First-principles data

Nb₃Zn₂N [P4₁32]
functional: r²SCAN
energy above the ground-state hull: 0.0 meV/atom
cohesive energy of the solid: 5.18 eV atom⁻¹
DOS at the Fermi level: 0.20 per eV per atom
unenhanced Sommerfeld coefficient γ: 2.82 mJ/(mol K²)
density: 8.28 g/cm³

D022 vanadium trialuminide (VAl3)
functional: r²SCAN
energy above the ground-state hull: 0.0 meV/atom
cohesive energy of the solid: 4.20 eV atom⁻¹
DOS at the Fermi level: 0.17 per eV per atom
unenhanced Sommerfeld coefficient γ: 1.60 mJ/(mol K²)
density: 3.79 g/cm³

Fe₂Co [Cmmm]
functional: r²SCAN
energy above the ground-state hull: 2 meV/atom
cohesive energy of the solid: 4.85 eV atom⁻¹
DOS at the Fermi level: 0.37 per eV per atom
unenhanced Sommerfeld coefficient γ: 2.64 mJ/(mol K²)
density: 8.27 g/cm³

CaPd2Au [R-3m]
functional: r²SCAN
energy above the ground-state hull: 0.0 meV/atom
cohesive energy of the solid: 4.07 eV atom⁻¹
DOS at the Fermi level: 0.39 per eV per atom
unenhanced Sommerfeld coefficient γ: 3.68 mJ/(mol K²)
density: 9.78 g/cm³
E_form (SOC): -0.646 eV atom⁻¹